Computed values

Formula & Space group & System & Method & Remark & Surface electron affinity [eV] \\
\hline
Ba$_2$ZnTeO$_6$ & Fm$\bar{3}$m, no. 225 & (1 1 0) facet, terminated by 2 O, with Ba$_2$ZnTeO$_2$ beneath, from the bulk band edges & DFT (r2SCAN) & - & 5.01 \\
rhombohedral barium bismuth oxide & - & (10$\bar{1}$0) facet, 7.1 Å film & hybrid DFT (HSE06) & doubtful: this k-mesh is coarse for a metal & 3.71 \\
Ba$_4$ZrO$_6$ & R$\bar{3}$c, no. 167 & (10$\bar{1}$1) facet, O-terminated, with Ba beneath, from the bulk band edges & hybrid DFT (HSE06) & - & -0.61 \\
rutile magnesium difluoride & - & (1 0 1) facet, F-terminated, with Mg beneath, from the bulk band edges & DFT (r2SCAN) & - & 1.32 \\